First-principles data

compound  symmetry  system  method  electron DP constant [eV]
cubic ZnBa$_2$TeO$_6$  Fm$\bar{3}$m  temperature: 300, bands: hse06, carriers: electrons, doping: 19  strained cells' levels (r2SCAN, without spin-orbit coupling)  6.4
monoclinic Te$_5$S  C2  temperature: 600, bands: hse06, carriers: electrons, doping: 19  strained cells' levels (r2SCAN, without spin-orbit coupling)  2.5
trigonal WTeSe  P$\bar{3}$m1  -  strained cells' levels (r2SCAN, without spin-orbit coupling)  2.0